We ran r2SCAN+rVV10 on a cubic CoSi(110)/chalcopyrite CuAlTe₂(110) junction (remark: this method failed a lab check: work of separation) and found that its work of separation (WoS) is 1.15 J m⁻². We ran r²SCAN on orthorhombic Ti₂VSi₆ in C222 and found that its mean Bader charge on titanium atoms is 1.25 e, its mean Bader charge on vanadium atoms is 0.91 e and its mean Bader charge on silicon atoms is -0.57 e. We ran r2SCAN+rVV10 on a t-HfO₂(101)/rhombohedral double perovskite Ba₂BiSbO₆(0001) junction and found that its work of separation (WoS) is 0.88 J m⁻², its shortest interatomic distance across the interface is 1.96 Å and its dipole-induced potential shift at the interface is 1.14 eV. When orthorhombic AgTaSe₃ in Cmcm (lattice parameters set to AgTaS₃ values) is calculated with BEEF-vdW, the density of electronic states g(E) within roughly 0.2 eV on either side of the Fermi level is 0.103 states/eV per atom. When orthorhombic CsZnNpTe₃ in Cmcm is calculated with r2SCAN+rVV10 shifted to the HSE06 gap, the theoretical absorption edge offset above E_g is 0.13 eV, the direct absorption onset at α = 10 μm⁻¹ is 2.52 eV, the linear absorption coefficient (direct transitions, 589 nm) is 8.7 per μm and the ideal solar cell efficiency for a 0.5 μm thick absorber with direct absorption only is 27.2 %. When orthorhombic ZnGa₂HfN₄ in Pmn2₁ (temperature: 300) is calculated with Boltzmann equation in PET-MAD, on a structure that the potential relaxed and DFT didn't, the mean phonon thermal conductivity κ_ph at 300 K from the Peierls-Boltzmann equation with a learned interatomic potential is 41.18 W/mK, the largest principal value of the lattice thermal conductivity tensor at 300 K (machine learning interatomic potential, phonon BTE) is 44.72 W/mK, the MLIP-BTE phonon thermal conductivity at 300 K, minimised over all directions is 39.39 W/mK, the lattice thermal conductivity anisotropy ratio κ_max/κ_min at 300 K (BTE, machine-learned potential) is 1.14, the average isotopically pure lattice thermal conductivity at 300 K (BTE, machine-learning potential) is 43.84 W/mK and the MLIP-BTE average phonon linewidth normalized by frequency at 300 K is 0.43 %. We ran r2SCAN with HSE06 band edges on V vacancy in TaVO5 in P21/c (site 4e at 0.15 0.74 0.56) and found that its E(0/−1) - E_VBM is 2.15 eV, its E_CBM - E(0/−1) is 1.46 eV, its E(−1/−5) - E_VBM is 2.58 eV and its E_CBM - E(−1/−5) is 1.02 eV. When monoclinic Li₂SnSe₃ in Cc is calculated with HSE06, the theoretical bandgap is 2.21 eV.